DFT results

- ordered Ga0.625Al0.375Se0.625S0.375 (P3m1, trigonal): HSE12 computed band gap Eg 2.0 eV
- Nb2S (P4/nmm, tetragonal): HSE12s computed band gap Eg 0.0 eV
- C12H8O4N2 (P-1, triclinic): r2SCAN+rVV10 computed band gap Eg 2.5 eV
- Rb2SrCdSb2 (P-4m2), on the lattice of Rb2SrCdAs2: HSEsol computed band gap Eg 1.4 eV